First-principles data

YPt2NiB (space group P4/mmm) by GAM → lowest optical phonon at the zone centre (negative if imaginary) 16.88 cm⁻¹
La7RuBr12 (space group R-3) by r2SCAN+rVV10 → electron mass (in the ab plane) 9.8 m_e, electron mass (along c) 7.0 m_e
PdRhTiSe4 (space group Cm) by r2SCAN → states at the Fermi level per eV per atom of its element (Pd 4d) 0.84, states at the Fermi level per eV per atom of its element (Rh 4d) 0.47, states at the Fermi level per eV per atom of its element (Ti 3d) 0.80, states at the Fermi level per eV per atom of its element (Se 4p) 0.33
Zr3VZn8 (space group R3m) by r2SCAN → net magnetic moment 0.11 μB/atom
CdHgZn2Te4 (space group P-42m) by MACE-MPA-0+D3(BJ) (machine-learned potential) → shear modulus (Hill average) 14.78 GPa, Young's modulus (Hill average) 40.04 GPa, elastic constant C11 55.00 GPa, elastic constant C12 40.19 GPa, elastic constant C13 40.63 GPa, elastic constant C33 60.00 GPa
rubidium triborate (space group P2_12_12_1) by r2SCAN → bulk over shear modulus 1.33, longitudinal sound speed 4.42 km/s, transverse sound speed 2.71 km/s, mean sound speed 2.99 km/s, Debye temperature 381 K, minimum lattice thermal conductivity 1.0 W/(m K)
CaNi2SiP (space group I4mm) by r2SCAN → shear modulus 72.6 GPa, Young's modulus 182 GPa, Poisson ratio 0.25, density 4.94 g/cm³, hydrostatic bulk modulus 122 GPa, universal anisotropy index 0.28
Ta4P4TeSe3 (space group C2) by SG4 → volume 17.4 Å³/atom
AlGaTe2 (space group P4/mmm), 1 + 1 superlattice by SevenNet-0 (machine-learned potential) → shear modulus (Hill average) 23.14 GPa, Young's modulus (Hill average) 59.03 GPa, Poisson's ratio (Hill average) 0.275, longitudinal speed of sound in a polycrystal 3.717 km/s, transverse speed of sound in a polycrystal 2.069 km/s, elastic Debye temperature 228.6 K
YLuZnIn (space group I4/mmm) by HSE06 → longitudinal speed of sound in a polycrystal 3.877 km/s, transverse speed of sound in a polycrystal 2.252 km/s, elastic Debye temperature 257.9 K
K3Cd2SbO6 (space group C2/m), Li on Cd's site by r2SCAN with HSE06 band edges (remark: further charges may be stable) → zero phonon line (electron capture at charge 0) 2.33 eV, relaxation energy (electron capture at charge 0) 1.06 eV, mean phonon energy (electron capture at charge 0) 51 meV, lower bound on the Huang Rhys factor (electron capture at charge 0) 20.7, classical barrier to nonradiative capture (electron capture at charge 0) 0.39 eV, emission peak if radiative (electron capture at charge 0) 1.28 eV
ZrRhAu2 (space group I-4m2) by r2SCAN → states at Fermi level with spin-orbit coupling 0.33 per eV per atom
Tl2CdGeTe4 (space group I-42m) by r2SCAN + spin-orbit coupling (remark: The undoped crystal's own electrons and holes change the coefficient by 10 μV/K or more up to 10¹⁹ per cm³ at 600 K and up to 10¹⁹ at 900 K, and the second set's often at heavier doping and lower temperature too. Those values, of which some even have their sign reversed, hang on the gap, and on giving electrons and holes the same relaxation time. r2SCAN usually makes a gap too narrow. HSE06 gives these bands a gap of 0.59 eV) → undoped Seebeck coefficient with scattering by density of states (300 K) -54 μV/K, undoped Seebeck coefficient with scattering by density of states (600 K) 38 μV/K, undoped Seebeck coefficient with scattering by density of states (900 K) 35 μV/K
SrPtGe3 (space group I4mm) by r2SCAN → rms displacement along one axis at 298 K (Sr) 0.096 Å, rms displacement along one axis at 298 K (Pt) 0.078 Å, rms displacement along one axis at 298 K (Ge) 0.089 Å
CrCdAlF6 (space group P312), on the lattice of CrCdInF6 by HSE06 (remark: doubtful: two programs disagree under PBEsol) → mean distance from the Al site to its 6 nearest neighbours 2.797 Å
bromellite (beryllium monoxide), (10-10) face by r2SCAN → surface energy 1.57 J/m2
NaTmS2(10-14)/WSe2(0001) interface by r2SCAN+rVV10 → work of separation 0.323 J/m², shortest distance across 3.53 Å, interface dipole 0.0264 eV
VFeRhPt (space group Pmmm) by r2SCAN (remark: metallic, and in good metals electrons carry most of the heat) → bulk over shear modulus 1.74, longitudinal sound speed 5.58 km/s, transverse sound speed 3.18 km/s, mean sound speed 3.53 km/s, Debye temperature 440 K, minimum lattice thermal conductivity 1.2 W/(m K)
Nb2MoO8 (space group Cmm2) by WC → hole mass (harmonic mean over directions) 2.253 m_e
Mg3BN3 (space group P4/mmm) by HSE06 → mean electron effective mass 0.32 m_e
RhPtZnIn (space group Pmmm) by r2SCAN → plasma frequency 5.10 eV, rms Fermi velocity 7.87 ×10⁵ m/s, resistivity times mean free path 16.0 ×10⁻¹⁶ Ω m², lowest plasma frequency 4.30 eV, highest plasma frequency 6.33 eV, resistivity times mean free path along best axis 10.7 ×10⁻¹⁶ Ω m²
Na2Ag2ThSe4 (space group C2/m) by HSE06 → calculated least direct gap 1.85 eV, calculated band gap with spin-orbit coupling 1.83 eV, calculated least direct gap with spin-orbit coupling 1.83 eV
Zr4GeP2 (space group P2_1/m), neutral Zr on the Ge site (Zr_Ge), 28-atom cell, from the pure elements by HSE06 (remark: doubtful: it includes the strain energy of another functional's geometry) → formation energy 3.82 eV
LaRhCuSi2 (space group I-4m2) by r2SCAN → field gradient Vzz (Cu) 1.34 ×10²¹ V/m², field gradient's asymmetry (Cu) 0.00, quadrupole coupling size (Cu) 7.13 MHz, highest NQR line (Cu) 3.56 MHz, field gradient Vzz (Si) 2.42 ×10²¹ V/m², field gradient's asymmetry (Si) 0.75
ZnGaF5 (space group Immm), -1.5% uniaxial strain along [100] by PBEsol → volume 12.7 Å³/atom
Rb3OCl (space group Pnma) by r2SCAN + spin-orbit coupling → valence spin splitting 0.00 meV, valence spin splitting coefficient α 0.00 eV Å, conduction spin splitting 0.00 meV, conduction spin splitting coefficient α 0.00 eV Å
Mg5Rh (space group C2/m) by r2SCAN (remark: metallic, and in good metals electrons carry most of the heat) → bulk over shear modulus 1.56, longitudinal sound speed 5.42 km/s, transverse sound speed 3.18 km/s, mean sound speed 3.53 km/s, Debye temperature 391 K, minimum lattice thermal conductivity 0.91 W/(m K)
C6H18Cl2O6P2Pd (space group Cc) by r2SCAN+rVV10 shifted to the HSE06 gap → refractive index at 589 nm (at 40° from a) 1.64, refractive index at 589 nm (at 49° from c) 1.75, refractive index at 589 nm (along b) 1.76
Zn2Sn2AsP3(11-1) surface (space group C2) by r2SCAN → surface energy 0.78 J/m2
AgCu2SbS4 (space group I-42m), Cu-site Mg (Mg_Cu), in the growth that favours it most by r2SCAN with HSE06 band edges (remark: further charges may be stable) → formation energy with Fermi level at valence band top (charge +1) 0.18 eV
Li5InO4 (space group C2/m) by MACE-MPA-0 (machine-learned potential) → formation energy -1.84 eV/atom
SrPbHf2O6 (space group Pmma), Pmma order with 67% unlike pairs by HSE06+BSE → reflectance at 589 nm 16.76 %, refractive index at 589 nm 2.387